DFT results

Within PBEsol, Cu2GeSnY2 (P-6m2, #187) (in the La2Cu2GeSn lattice) (remark: without LO-TO splitting) is found to have a top optical phonon of 208 cm-1.